Q: What does PBEsol give for PbCaVO4 in I4mm?
A: The unit cell volume (Z = 2) is 175.5 Å³.

Q: What does MACE-MPA-0+D3(BJ) (machine-learned potential) give for monoclinic C7H8N4Te in P21?
A: The unit cell volume (Z = 2) is 455.0 Å³.

Q: What does HSEsol give for rhombohedral NaInSe2 in R-3m?
A: The unit cell volume (hexagonal axes) is 281.2 Å³ and the number of atoms in the cell is 12.

Task: estimate the BEEF-vdW result for orthorhombic Y4Sb3Se in Pmm2.
Answer: cell volume V (Z = 1) 237.2 Å³ and volume per atom 29.65 Å³

Task: estimate the PBEsol result for rhombohedral Sr7LaHf2V6O24 in R-3m.
Answer: unit cell volume (hexagonal axes) 1418 Å³ and number of formula units Z 3

Task: estimate the SevenNet-0 (machine-learned potential) result for rutile SnO2 in P42/mnm.
Answer: unit-cell volume (6 atoms) 75.59 Å³

Q: What does PBE give for cubic MgLaHg2 in Fm-3m?
A: The unit cell volume is 412.7 Å³ and the number of atoms in the cell is 16.

Task: estimate the HSE06 result for BaLaGaO4 in P212121.
Answer: volume of the unit cell 429.0 Å³ and number of atoms in the cell 28

Q: What does PBE give for rock salt LaTe in Fm-3m?
A: The volume of the conventional unit cell is 272.7 Å³ and the number of formula units Z is 4.

Task: estimate the r2SCAN result for TaBO4 in I41/amd.
Answer: volume of the conventional unit cell 212.4 Å³ and number of atoms in the cell 24

Q: What does PBEsol give for Sc2Au2Zn3 in C2/m?
A: The unit cell volume (Z = 2) is 240.4 Å³.

Q: What does r2SCAN+U give for rhombohedral Fe7(BF4)2F19 in R-3?
A: The volume of the unit cell (hexagonal axes) is 1361 Å³ and the number of formula units Z is 3.

Task: estimate the r2SCAN result for tetragonal ordered Sr0.5Ca0.5Au in P4/mmm.
Answer: unit cell volume 101.9 Å³, number of atoms in the cell 4 and volume per atom 25.48 Å³

Task: estimate the PBEsol result for tetragonal CrRh8 in I4/mmm.
Answer: conventional cell volume 238.6 Å³ and number of atoms in the cell 18

Q: What does BEEF-vdW give for orthorhombic TiNb2Mo3 in Cmmm?
A: The volume of the unit cell is 198.9 Å³ and the number of atoms in the cell is 12.

Task: estimate the HSE06 result for tetragonal TiPdNiAu in I-4m2.
Answer: unit cell volume (Z = 2) 114.4 Å³ and volume per atom 14.30 Å³